Calculated properties

Task: estimate the r2SCAN with HSE06 band edges result for a Cl<sub>O</sub> center in ordered Mg<sub>0.25</sub>Zn<sub>0.75</sub>O in Cm (under growth conditions most conducive to the defect, on the 2a site at (0.31, 0, 0.3)).
Answer: midgap formation energy -0.28 eV

Task: estimate the r2SCAN result for LaInO<sub>3</sub> in P6<sub>3</sub>cm.
Answer: minimum In–O interatomic distance 2.07 Å and minimum La–O interatomic distance 2.43 Å

Task: estimate the HSE06 result for HfIr3 in Pm-3m (+0.75% shear strain between [001] and [110]).
Answer: mean density of states in a window of roughly ±0.2 eV centred on E<sub>F</sub> 0.482 states/eV per atom, average electron speed at the Fermi level 6.156 10⁵ m/s, elastic strain energy 0.634 meV per atom and tangential stress 1.767 GPa

Q: What does r2SCAN give for LaSnO<sub>2</sub>Br in Cm?
A: The calculated electronic band gap is 2.74 eV.

Q: What does MACE-MPA-0 (machine-learned potential) give for Ba<sub>2</sub>LuBiO<sub>6</sub> in Fm-3m?
A: The volume per atom is 16.0 Å³/atom.

Q: What does HSE06+D3(BJ) give for HfV<sub>2</sub>SnS<sub>8</sub> in P2/m (alternating spin-up and spin-down (001) planes)?
A: The calculated electronic band gap is 0.00 eV.

Q: What does r2SCAN give for Mn<sub>2</sub>Ga<sub>2</sub>Si in P-3m1?
A: The magnetic moment per atom is 0.95 μB/atom.

Task: estimate the MACE-MPA-0+D3(BJ) (machine-learned potential) result for YHS<sub>2</sub> in Pmn2<sub>1</sub>.
Answer: Voigt–Reuss–Hill shear modulus 17.32 GPa, isotropic Young's modulus in the Voigt–Reuss–Hill (VRH) scheme 42.90 GPa, highest zone-center phonon frequency of the computed cell 2525 cm-1 and Poisson's ratio from the Hill-averaged bulk and shear moduli 0.239

Task: estimate the r2SCAN+rVV10 result for CaCu<sub>3</sub>Se<sub>3</sub> in R-3.
Answer: magnetic moment per atom 0.00 μB/atom

Task: estimate the r2SCAN result for ScCoNiSi<sub>2</sub> in I-4m2.
Answer: mean Bader effective charge Q<sub>B</sub> of Sc 1.63 e, mean Bader effective charge Q<sub>B</sub> of Co -0.60 e, mean Bader effective charge Q<sub>B</sub> of Ni -0.68 e and mean Bader effective charge Q<sub>B</sub> of Si -0.17 e

Task: estimate the r2SCAN with HSE06 band edges result for the SiGe(110)/Tm interface (remark: 4f levels left out).
Answer: φ<sub>Bn</sub> 0.488 eV and φ<sub>Bp</sub> 0.547 eV

Q: What does r2SCAN+U+rVV10 give for C₆H₁₀BaNiO₁₁ in #9?
A: The stiffness coefficient c<sub>46</sub> is 0.7 GPa.

Task: estimate the r2SCAN+rVV10 result for Ti<sub>2</sub>SbSe<sub>6</sub> in C2/m (remark: metallic, and in good metals electrons carry most of the heat).
Answer: K/G 1.96, longitudinal speed of sound 3.30 km s⁻¹, shear wave velocity 1.82 km s⁻¹, mean acoustic wave velocity 2.03 km s⁻¹, θ<sub>D</sub> 208 K and minimum lattice contribution to the thermal conductivity 0.46 W/mK

Q: What does r2SCAN+D3(BJ)-ATM give for CsAgPtF<sub>6</sub> in P312 (remark: doubtful)?
A: The electron effective mass is 3.64 m_e.

Task: estimate the QSGW result for LaScAl<sub>2</sub>O<sub>6</sub> in P-3m1.
Answer: calculated electronic band gap 6.65 eV

Task: estimate the HSE06 result for ordered Ba<sub>1.75</sub>Sr<sub>0.25</sub>PbTiO<sub>6</sub> in P-43m.
Answer: calculated electronic band gap 3.01 eV

Task: estimate the r2SCAN+U result for Cr<sub>3</sub>Rh<sub>2</sub>O<sub>12</sub> in R-3.
Answer: modulus of rigidity 30 GPa and elastic modulus 70 GPa

Task: estimate the r2SCAN+rVV10 result for Sc<sub>2</sub>Ni<sub>2</sub>In in P4/mbm.
Answer: modulus of rigidity 48 GPa and elastic modulus 125 GPa

Q: What does r2SCAN+rVV10 give for La2PSe in Pmmn?
A: The ε<sub>2</sub>^inter(0.5 eV) is 23, the ε<sub>2</sub>^inter(0.75 eV) is 4.0, the ε<sub>2</sub>^inter(1 eV) is 1.2, the ε<sub>2</sub>^inter(1.25 eV) is 0.59, the ε<sub>2</sub>^inter(1.5 eV) is 0.42 and the ε<sub>2</sub>^inter(2 eV) is 0.98.

Q: What does r2SCAN give for LaAu<sub>4</sub>Ga<sub>4</sub> in P4<sub>2</sub>/nmc?
A: The mean Bader effective charge Q<sub>B</sub> of La is 1.68 e, the mean Bader effective charge Q<sub>B</sub> of Au is -0.89 e and the mean Bader effective charge Q<sub>B</sub> of Ga is 0.47 e.

Task: estimate the r2SCAN+SOC result for electrons in ZnSiAsP in I2<sub>1</sub>2<sub>1</sub>2<sub>1</sub>.
Answer: peak thermoelectric power factor per relaxation time at 300 K for a thermopower magnitude of 100 μV/K or more 7.1 ×10¹⁰ W/(m K² s) and peak thermoelectric power factor per relaxation time at 900 K for a thermopower magnitude of 100 μV/K or more 48 ×10¹⁰ W/(m K² s)

Task: estimate the r2SCAN result for Ce<sub>4</sub>Co<sub>2</sub>Sn<sub>5</sub> in C2/m.
Answer: volume per atom 25.6 Å³/atom

Q: What does r2SCAN+U+rVV10 give for Rb<sub>3</sub>CrBr<sub>6</sub> in R-3c?
A: The μ_0M_s is 0.10 T.

Q: What does r2SCAN give for Hf2Pt3Ag in P4mm?
A: The real permittivity ε′ at 633 nm is 8.5 and the imaginary relative permittivity (2nk) at 633 nm is 7.4.